Computed values

Cs₃PrAc₂Te₆ (C2/m) by r²SCAN+rVV10 shifted to the HSE06 gap => long-wavelength refractive index 2.36, optical dielectric constant 5.56, refractive index n (λ = 589 nm) 2.60, birefringence in the long-wavelength limit 0.099, birefringence Δn at 589 nm 0.170, direct absorption edge (α = 1 μm⁻¹) 2.74 eV
KCrP2Se7 (C2) by r²SCAN+rVV10 shifted to the HSE06 gap => long-wavelength refractive index 2.56, optical dielectric constant 6.56, refractive index n (λ = 589 nm) 2.88, birefringence in the long-wavelength limit 0.216, birefringence Δn at 589 nm 0.368, direct absorption edge (α = 1 μm⁻¹) 2.40 eV
cuspidine-type Gd₄Ga₂O₉ by r²SCAN shifted to the HSE06 gap => long-wavelength refractive index 1.90, optical dielectric constant 3.62, refractive index n (λ = 589 nm) 1.93, birefringence in the long-wavelength limit 0.023, birefringence Δn at 589 nm 0.025, Vd 42
Na₂FeSnO₄ (P2/m) by r²SCAN+U shifted to the HSE06 gap => long-wavelength refractive index 1.89, optical dielectric constant 3.57, refractive index n (λ = 589 nm) 1.96, birefringence in the long-wavelength limit 0.110, birefringence Δn at 589 nm 0.178, direct absorption edge (α = 1 μm⁻¹) 2.14 eV
NaSn₂IBr₄ (C2/m) by r²SCAN+rVV10 shifted to the HSE06 gap => long-wavelength refractive index 2.43, optical dielectric constant 5.89, refractive index n (λ = 589 nm) 2.64, birefringence in the long-wavelength limit 0.282, birefringence Δn at 589 nm 0.412, Vd 8.2
C₈H₅NO₆ (C2/c) by r²SCAN+rVV10 shifted to the HSE06 gap => long-wavelength refractive index 1.74, optical dielectric constant 3.04, refractive index n (λ = 589 nm) 1.79, birefringence in the long-wavelength limit 0.282, birefringence Δn at 589 nm 0.311, Vd 22
InVF4 (C2/c) by r²SCAN+U shifted to the HSE06 gap => long-wavelength refractive index 1.87, optical dielectric constant 3.49, refractive index n (λ = 589 nm) 1.98, birefringence in the long-wavelength limit 0.123, birefringence Δn at 589 nm 0.263, direct absorption edge (α = 1 μm⁻¹) 2.18 eV
sodium trifluoromanganate (NaMnF₃) (R3c) by r²SCAN+U shifted to the HSE06 gap => long-wavelength refractive index 1.43, optical dielectric constant 2.06, refractive index n (λ = 589 nm) 1.44, birefringence in the long-wavelength limit 0.002, birefringence Δn at 589 nm 0.002, Vd 70 [experiment: NaMnF3 (distorted perovskite, Pnma): refractive index 1.425 (at 589 nm)]
BiSc₃(BO₃)₄ (R32) by r²SCAN shifted to the HSE06 gap with spin–orbit coupling => long-wavelength refractive index 1.93, optical dielectric constant 3.74, refractive index n (λ = 589 nm) 1.98, birefringence in the long-wavelength limit 0.070, birefringence Δn at 589 nm 0.075, Vd 29
CaCrP2O7 (P-1) by r²SCAN+U shifted to the HSE06 gap => long-wavelength refractive index 1.65, optical dielectric constant 2.73, refractive index n (λ = 589 nm) 1.67, birefringence in the long-wavelength limit 0.030, birefringence Δn at 589 nm 0.031, Vd 67
Ac2(CN2)NCl (Cmmm) by r²SCAN shifted to the HSE06 gap => long-wavelength refractive index 2.10, optical dielectric constant 4.43, refractive index n (λ = 589 nm) 2.18, birefringence in the long-wavelength limit 0.091, birefringence Δn at 589 nm 0.086, Vd 21
Cs2CuI8 (P-1) by r²SCAN+rVV10 shifted to the HSE06 gap => long-wavelength refractive index 2.75, optical dielectric constant 7.56, birefringence in the long-wavelength limit 1.693, birefringence Δn at 589 nm 3.332, direct absorption edge (α = 1 μm⁻¹) 1.27 eV
Cs₂LaPuO₆ (Fm3̄m) by r²SCAN shifted to the HSE06 gap => long-wavelength refractive index 2.17, optical dielectric constant 4.71, refractive index n (λ = 589 nm) 2.29, Vd 11, direct absorption edge (α = 1 μm⁻¹) 3.24 eV, theoretical absorption edge offset above Eg 0.20 eV
GeTeSe (P1) by r²SCAN+rVV10 shifted to the HSE06 gap => long-wavelength refractive index 3.19, optical dielectric constant 10.2, refractive index n (λ = 589 nm) 3.56, birefringence in the long-wavelength limit 0.263, birefringence Δn at 589 nm 0.730, direct absorption edge (α = 1 μm⁻¹) 1.00 eV
RbNaReH₉ (Pnma) by r²SCAN shifted to the HSE06 gap => long-wavelength refractive index 1.75, optical dielectric constant 3.07, refractive index n (λ = 589 nm) 1.78, birefringence in the long-wavelength limit 0.011, birefringence Δn at 589 nm 0.011, Vd 40
KLaTiS₄ (P2₁/m) by r²SCAN+rVV10 shifted to the HSE06 gap => long-wavelength refractive index 2.30, optical dielectric constant 5.28, refractive index n (λ = 589 nm) 2.45, birefringence in the long-wavelength limit 0.138, birefringence Δn at 589 nm 0.176, Vd 11
Cs₂AgRuCl₆ (Fm3̄m) by r²SCAN+rVV10 shifted to the HSE06 gap => long-wavelength refractive index 2.03, optical dielectric constant 4.10, refractive index n (λ = 589 nm) 2.21, direct absorption edge (α = 1 μm⁻¹) 2.10 eV, theoretical absorption edge offset above Eg 0.00 eV, direct absorption edge (α = 10 μm⁻¹) 4.16 eV
RbNaTeO4 (P63) by r²SCAN shifted to the HSE06 gap => long-wavelength refractive index 1.57, optical dielectric constant 2.47, refractive index n (λ = 589 nm) 1.59, birefringence in the long-wavelength limit 0.020, birefringence Δn at 589 nm 0.022, Vd 35
Rb₂WBr₂F₄ (I4/mmm) by r²SCAN+U+rVV10 shifted to the HSE06 gap => long-wavelength refractive index 1.72, optical dielectric constant 2.95, refractive index n (λ = 589 nm) 1.75, birefringence in the long-wavelength limit 0.171, birefringence Δn at 589 nm 0.201, direct absorption edge (α = 1 μm⁻¹) 3.88 eV
LaAsO3 (R3m) by r²SCAN shifted to the HSE06 gap => long-wavelength refractive index 1.80, optical dielectric constant 3.24, refractive index n (λ = 589 nm) 1.84, birefringence in the long-wavelength limit 0.053, birefringence Δn at 589 nm 0.057, Vd 33
KAcTe₂ (P6₃/mmc) by r²SCAN+rVV10 shifted to the HSE06 gap => long-wavelength refractive index 2.35, optical dielectric constant 5.50, refractive index n (λ = 589 nm) 2.56, birefringence in the long-wavelength limit 0.088, birefringence Δn at 589 nm 0.123, direct absorption edge (α = 1 μm⁻¹) 2.84 eV
GaAl₂P₃ (Cc) by r²SCAN shifted to the HSE06 gap => long-wavelength refractive index 2.79, optical dielectric constant 7.77, refractive index n (λ = 589 nm) 2.99, birefringence in the long-wavelength limit 0.002, birefringence Δn at 589 nm 0.004, direct absorption edge (α = 1 μm⁻¹) 3.36 eV
CsCaTbCl₆ (P312) by r²SCAN+rVV10 shifted to the HSE06 gap => long-wavelength refractive index 1.61, optical dielectric constant 2.58, refractive index n (λ = 589 nm) 1.63, birefringence in the long-wavelength limit 0.004, birefringence Δn at 589 nm 0.004, Vd 44
K₄NiO₄ (P4₂/nmc) by r²SCAN+U shifted to the HSE06 gap => long-wavelength refractive index 1.88, optical dielectric constant 3.52, refractive index n (λ = 589 nm) 2.41, birefringence in the long-wavelength limit 0.077, birefringence Δn at 589 nm 0.749, direct absorption edge (α = 1 μm⁻¹) 2.18 eV
Ag₃InTiS₄ (P4̄3m) by r²SCAN+rVV10 shifted to the HSE06 gap => long-wavelength refractive index 2.59, optical dielectric constant 6.69, refractive index n (λ = 589 nm) 2.88, direct absorption edge (α = 1 μm⁻¹) 2.81 eV, theoretical absorption edge offset above Eg 0.39 eV, direct absorption edge (α = 10 μm⁻¹) 3.00 eV
Na₂CaHfSe₄ (P2/m) by r²SCAN shifted to the HSE06 gap => long-wavelength refractive index 2.45, optical dielectric constant 6.02, refractive index n (λ = 589 nm) 2.67, birefringence in the long-wavelength limit 0.204, birefringence Δn at 589 nm 0.276, direct absorption edge (α = 1 μm⁻¹) 1.84 eV
Sr₄CrMoO₈ (C2/m) by r²SCAN+U shifted to the HSE06 gap => long-wavelength refractive index 2.19, optical dielectric constant 4.81, refractive index n (λ = 589 nm) 2.38, birefringence in the long-wavelength limit 0.182, birefringence Δn at 589 nm 0.453, direct absorption edge (α = 1 μm⁻¹) 2.36 eV
GaPoCl (Pnnm) by r²SCAN+rVV10 shifted to the HSE06 gap => long-wavelength refractive index 2.62, optical dielectric constant 6.87, refractive index n (λ = 589 nm) 2.95, birefringence in the long-wavelength limit 0.371, birefringence Δn at 589 nm 0.704, direct absorption edge (α = 1 μm⁻¹) 2.25 eV
Na2AgMgBr5 (Cmc21) by r²SCAN+rVV10 shifted to the HSE06 gap => long-wavelength refractive index 1.82, optical dielectric constant 3.32, refractive index n (λ = 589 nm) 1.86, birefringence in the long-wavelength limit 0.027, birefringence Δn at 589 nm 0.030, Vd 31
indium selenochloride (InSeCl) (P2₁/c) by r²SCAN+rVV10 shifted to the HSE06 gap => long-wavelength refractive index 2.29, optical dielectric constant 5.25, refractive index n (λ = 589 nm) 2.42, birefringence in the long-wavelength limit 0.101, birefringence Δn at 589 nm 0.105, Vd 13
CaCr₂HfO₆ (R3) by r²SCAN+U shifted to the HSE06 gap => long-wavelength refractive index 2.08, optical dielectric constant 4.31, refractive index n (λ = 589 nm) 2.12, birefringence in the long-wavelength limit 0.033, birefringence Δn at 589 nm 0.033, Vd 33
ZnMnSnF6 (P-31c) by r²SCAN+U shifted to the HSE06 gap => long-wavelength refractive index 1.66, optical dielectric constant 2.74, refractive index n (λ = 589 nm) 1.69, birefringence in the long-wavelength limit 0.002, birefringence Δn at 589 nm 0.001, Vd 30